DFT results

- Ca4Se3S (space group P4/mmm): r²SCAN+rVV10 1D u$_{rms}$(Ca) at 298 K 0.094 Å, 1D u$_{rms}$(Se) at 298 K 0.087 Å, 1D u$_{rms}$(S) at 298 K 0.092 Å
- Sr2GaSbO6 (space group I4/m): r2SCAN meta-GGA m$_e$* (∥ ab) 0.32 m₀, electron effective mass m$_e$* along the c direction 0.28 m₀
- Y$_3$NiPt$_2$Zn$_3$ (space group P$\bar{6}$2m, #189): r2SCAN meta-GGA interband part of Im ε(ω) at a photon energy of 0.5 eV 103, interband part of Im ε(ω) at a photon energy of 0.75 eV 60, interband part of Im ε(ω) at a photon energy of 1 eV 31, interband part of Im ε(ω) at a photon energy of 1.25 eV 26, interband part of Im ε(ω) at a photon energy of 1.5 eV 22, interband part of Im ε(ω) at a photon energy of 2 eV 14
- DyMoO4Cl (space group C2/m), at 300 K: r2SCAN meta-GGA a-axis lattice thermal conductivity 1.9 W m-1 K-1, lattice thermal conductivity along the b axis 1.8 W m-1 K-1, phonon thermal conductivity parallel to c 2.2 W m-1 K-1
- Sr$_3$Pt$_4$Sb$_4$ (space group Immm, #71): r²SCAN+rVV10 ρλ figure of merit along the worst transport axis 58.8 ×10⁻¹⁶ Ω m²
- InCuSe (space group R-3m): r2SCAN meta-GGA (remark: doubtful: the k-mesh, or the interpolation on it, may be too coarse) electronic DOS in a window of about ±0.4 eV centered on the Fermi energy 0.372 states/eV per atom
- Sc$_2$V$_2$C$_3$ (space group C2/m, #12): r2SCAN meta-GGA single-crystal elastic constant C44 135 GPa, single-crystal elastic constant C55 124 GPa, single-crystal elastic constant C66 138 GPa, single-crystal elastic constant C15 38.6 GPa, single-crystal elastic constant C25 -4.4 GPa, single-crystal elastic constant C35 42.7 GPa
- sodalite-type tetracalcium trialuminate, F$_\text{O}$, site 2a at 0 0 0, in the growth that favours it most: r²SCAN with HSE06 band edges (remark: further charges may be stable) energy of formation for net charge +1 with the electron chemical potential at the VBM -3.85 eV, energy of formation for net charge -1 with the electron chemical potential at the VBM 6.37 eV
- Sr$_2$Ca$_2$Mg (space group I4/mmm, #139): r2SCAN meta-GGA average volume per atom 43.4 Å^3/atom
- Ba$_2$PdSn$_3$ (space group Fmmm, #69): r2SCAN meta-GGA E$_{form}$ -0.76 eV atom⁻¹
- BaIn$_2$PbO$_6$ (space group R$\bar{3}$, #148): HISS calculated minimum direct energy gap 4.252 eV, polycrystalline shear modulus in the Voigt-Reuss-Hill approximation 43.28 GPa, aggregate Young's modulus Y (VRH) 112.7 GPa, elastic stiffness c11 220.7 GPa, elastic stiffness c12 87.98 GPa, elastic stiffness c13 38.74 GPa
- amorphous SiO2, Se on O's site: HSE06 hybrid DFT (remark: this method missed its lab check; a learned potential made the glass; HSE06 spreads holes too much in silica; only 2 of 6 sites gave a value) 1σ site-to-site variation in the vertical trap level above E$_V$, charge state change +1 to +2 1.00 eV
- FeWTe2 (space group P3m1): r²SCAN+rVV10 E$_{form}$ 0.08 eV atom⁻¹
- Fm-3m Pt(100) on Fddd Sc2S3(111): r²SCAN+rVV10 (remark: this method failed a lab check: work of separation) separation work 2.04 J/m²
- V6CrPt (space group Amm2): r2SCAN meta-GGA average volume per atom 13.2 Å^3/atom
- LiPbWF$_8$ (space group I$\bar{4}$, #82): HSE06 hybrid DFT calculated bandgap 3.12 eV